Simulation summary

Task: estimate the MACE-MPA-0 (machine-learned potential) result for Ba$_4$Zr$_4$O$_{11}$ in Amm2 (remark: doubtful; without LO-TO splitting).
Answer: highest Γ-point phonon frequency 697 1/cm

Q: What does r2SCAN give for YPt$_3$Si$_2$ in C2/m?
A: The Y 4d PDOS at E$_F$ (states/eV/Y atom) is 0.57, the Pt 5d PDOS at E$_F$ (states/eV/Pt atom) is 0.37 and the Si 3p PDOS at E$_F$ (states/eV/Si atom) is 0.38.

Q: What does r2SCAN+SOC give for a substitutional nitrogen impurity at the carbon site (NC) in Mo$_5$Ge$_3$C in P6$_3$/mcm (substituted fraction x = 1/4)?
A: The density of electronic states g(E) within roughly 0.4 eV on either side of the Fermi level is 0.687 states/eV per atom.

Q: What does r2SCAN+U give for ZnMnF6 in P-31c (at 300 K)?
A: The cubic anharmonicity of the forces at classical thermal amplitudes as a percentage of the harmonic term is 17, the % of heat-carrying phonon scattering from 4ph processes is 9 and the percentage contribution of tunneling to thermal conductivity is 8.

Task: estimate the r2SCAN+SOC result for BaCrS$_2$ in P4/nmm (ε$_{biax}$ = +3% in the (001) plane, all other strains zero).
Answer: magnetic moment 1.00 μB/atom

Task: estimate the r2SCAN + SOC result for holes in Ag2ZnGeTe4 in I-4 (remark: The undoped crystal's own electrons and holes change the coefficient by 10 μV/K or more up to 10¹⁹ per cm³ at 600 K and up to 10¹⁹ at 900 K, and the second set's often at heavier doping and lower temperature too. Those values, of which some even have their sign reversed, hang on the gap, and on giving electrons and holes the same relaxation time. r2SCAN usually makes a gap too narrow. HSE06 gives these bands a gap of 0.72 eV).
Answer: maximum PF/τ at 300 K with a Seebeck coefficient of at least 100 μV/K in magnitude 4.7 ×10¹⁰ W/(m K² s)

Q: What does r2SCAN give for Mn$_2$Ge in Pnma?
A: The N(E$_F$) is 0.61 per eV per atom.

Task: estimate the r2SCAN+rVV10 result for SrLa$_3$Te$_4$(010) in Cmmm.
Answer: surface energy γ 0.57 J/m²

Q: What does r2SCAN + SOC give for ScFeRh$_2$ in Fm-3m?
A: The orbital magnetic moment of iron with spins along the a axis is 0.063 μB and the orbital magnetic moment of rhodium with spins along the a axis is 0.039 μB.

Q: What does G₀W₀@PBE give for Sr$_2$Si$_5$N$_8$ in Pmn2$_1$ (geometry optimized with r2SCAN)?
A: The calculated smallest direct gap is 4.90 eV.
As measured, Sr2Si5N8 (Pmn21) has an optical gap of 4.4 eV (approximate, reflection spectrum).

Task: estimate the r2SCAN result for CaPt$_2$In$_7$ in I4/mmm (remark: metallic, and in good metals electrons carry most of the heat).
Answer: bulk modulus divided by modulus of rigidity 2.17, longitudinal wave velocity 3.63 km/s, transverse speed of sound 1.94 km/s, average acoustic velocity 2.16 km/s, Debye temperature θ$_D$ 226 K and κ$_L$,min 0.51 W/m-K

Q: What does r2SCAN give for Y$_6$MgSn$_2$S$_{14}$ in P3?
A: The bulk modulus K is 64 GPa.

Task: estimate the r2SCAN with HSE06 band edges result for Al on C's site in 24R-SiC in R3m (site 3a at 0 0 0.24) (remark: further charges may be stable).
Answer: full width at half maximum of the emission band at 300 K for hole capture at charge -1 0.41 eV

Q: What does rev-vdW-DF2 give for L12 LuPt3 in Pm-3m?
A: The magnetic moment is 0.00 μB/atom.

Q: What does r2SCAN + SOC give for electron carriers in BaNb$_2$O$_3$(PO$_4$)$_2$ in R-3m?
A: The Seebeck coefficient α for a doping density of 1e+18/cm³ at 300 K is -533 μV/K, the Seebeck coefficient α for a doping density of 1e+19/cm³ at 300 K is -336 μV/K, the Seebeck coefficient α for a doping density of 1e+20/cm³ at 300 K is -156 μV/K and the Seebeck coefficient α for a doping density of 1e+21/cm³ at 300 K is -136 μV/K.

Q: What does r2SCAN give for RuCuGa$_2$ in Cmme?
A: The formation enthalpy is -0.28 eV per atom.

Q: What does r2SCAN+rVV10 give for ZrTi$_2$Se$_6$ in C2/m?
A: The absolute value of eQV_zz/h at the titanium nucleus is 11.7 MHz and the Ti NQR frequency ν$_{NQR}$ (highest line) is 2.49 MHz.

Q: What does r2SCAN+rVV10 give for Sr$_2$CdCl$_6$ in P2$_1$/c?
A: The ΔE(VB1–VB2) is 0.00 eV.

Q: What does r2SCAN+rVV10 give for Zr$_{0.5}$La$_{0.38}$Si$_{0.12}$O$_{1.81}$ glass (remark: a learned potential made the glass)?
A: The harmonic c$_V$ at 100 K is 0.180 J/(g K), the harmonic c$_V$ at 150 K is 0.267 J/(g K), the harmonic c$_V$ at 200 K is 0.332 J/(g K), the harmonic c$_V$ at 250 K is 0.379 J/(g K), the harmonic c$_V$ at 300 K is 0.413 J/(g K) and the harmonic c$_V$ at 400 K is 0.456 J/(g K).

Q: What does r2SCAN give for La$_4$Ni$_2$Ga$_5$ in P2/m?
A: The worst-axis resistivity scaling figure of merit ρ$_0$ × λ is 24.1 ×10⁻¹⁶ Ω m².

Task: estimate the HSE06 result for Cr$_2$FeNi$_3$ in P4/mmm.
Answer: calculated E$_g$ 0.00 eV

Task: estimate the r2SCAN result for VRh$_3$In$_2$ in P4/mmm.
Answer: average Bader charge of V 1.21 e, average Bader charge of Rh -0.81 e and average Bader charge of In 0.62 e

Q: What does r2SCAN give for Si$_{0.91}$P$_{0.09}$O$_{2.04}$ glass (remark: a learned potential made the glass)?
A: The static dielectric constant is 3.861.

Q: What does r2SCAN give for full-Heusler Co$_2$MnSb?
A: The magnetic moment is 1.50 μB/atom.